First-principles data

r2SCAN+rVV10 with HSE06 band edges run on PtTeSe on SiH (remark: this method failed a lab check: barrier for holes) finished: valence-band edge of SiH above that of PtTeSe = 0.094 eV